[r2SCAN+U] delafossite CuRhO₂: total magnetic moment = 0.00 μB per formula unit
[r2SCAN+rVV10] NaLiGe₂N₂ (P6₃/mmc, No. 194): magnetic moment = 0.00 μB/formula unit
[BLYP] NbCo2Ga (Fm-3m): total spin moment per formula unit = 1.86 μB
[r2SCAN] Ac₃Os (P6₃22, No. 182): magnetic moment per formula unit = 0.00 μB
[AM05] V₃Ge₂Sn (Imm2, No. 44) (remark: doubtful: it relaxed to a cell whose proportions differ from the given one's by over 8%; another spin order may be lower): total magnetic moment = 1.09 μB per formula unit
[r2SCAN] Ba₃Fe₄Zn₂As₄P₂ (I4̄m2, No. 119): total magnetic moment = 0.00 μB per formula unit
[r2SCAN] UCoSb (F4̄3m, No. 216) (remark: doubtful; another spin order may be lower): total magnetic moment = 2.00 μB per formula unit
[r2SCAN] GdPt₂Be (Pnma, No. 62) (remark: the magnetic order is undecided): magnetic moment per formula unit = 7.22 μB
[r2SCAN] MgCeLuGe2 (Cmmm) (remark: another spin order may be lower): magnetic moment = 0.80 μB/formula unit
[r2SCAN+U] CoMnF₄ (I4₁md, No. 109): net magnetic moment = 0.00 μB/formula unit
[r2SCAN] SrLaSc₃RuSn₂ (P4mm, No. 99) (remark: the magnetic order is undecided): total spin moment = 0.76 μB/formula unit
[r2SCAN+rVV10] TaVO4 (I41md): net magnetic moment = 2.00 μB per formula unit
[r2SCAN+U] MgNiF₆ (R3̄, No. 148): total magnetic moment = 0.00 μB per formula unit
[PBE] CrPSe2S (Fdd2): total magnetic moment = 3.0 μB per formula unit
[r2SCAN] Fe₃Pt₁₃ (Amm2, No. 38): magnetic moment = 15.15 μB per formula unit
[r2SCAN] Pd₅Tl₃ (Pmma, No. 51): magnetic moment = 0.00 μB/formula unit
[r2SCAN] Ni₇Pd (P6̄m2, No. 187): total spin moment = 5.41 μB per formula unit
[r2SCAN] La₂AlWN₅ (I4mm, No. 107): net magnetic moment = 0.00 μB/formula unit
[r2SCAN+rVV10] Li3MgBiTe (R3m): magnetic moment = 0.00 μB/formula unit
[r2SCAN] Rh₂CdSi (P4/mmm, No. 123): total magnetic moment = 0.00 μB/formula unit
[r2SCAN-L] TbB₁₂ (Fm3̄m, No. 225) (remark: other calculations of this phase find no net moment): total spin moment per formula unit = 5.64 μB
[r2SCAN] KVP (P4/nmm, No. 129): total magnetic moment = 0.00 μB per formula unit
[r2SCAN] CuMn₇C₂ (P4/mmm, No. 123) (remark: another spin order may be lower): total magnetic moment per formula unit = 18.81 μB
[r2SCAN+rVV10] NaYbS2 (R-3m) (remark: in its own antiferromagnetic order): total magnetic moment per formula unit = 0.00 μ_B